DFT results

crystal & space group & method & result \\
\hline
UNi2B2C & I4/mmm & PBEsol+SOC & total spin moment 0.00 μB per formula unit \\
rubidium magnesium manganese arsenide (RbMg2Mn2As3) & P4mm & r2SCAN & magnetic moment 0.00 μB per formula unit \\